Q: What does r²SCAN+U, Reuss's bound at 300 K give for monoclinic Ba₄Cu₂O₇ in P2₁/c?
A: The KR (300 K, r2SCAN+U) is 83.1 GPa.